Simulation summary

We ran MACE-MPA-0 (machine-learned potential) on FeB-type manganese monoboride (space group Pnma) and found that its unit-cell volume (Z = 4) is 63.77 Å³.
We ran PET-OMat-S (machine-learned potential) on hafnium(IV) silicate (space group C2/m) and found that its unit-cell volume is 273.2 Å³ and its number of formula units Z is 4.